First-principles data

According to DFT (r2SCAN), Be2Mo2Ta (P4/mbm) has a unit cell volume (Z = 2) of 129.0 Å³. At the r2SCAN+rVV10 level, beta-Sn (I41/amd) shows a unit-cell volume (4 atoms) of 108.4 Å³ and a volume per atom of 27.11 Å³.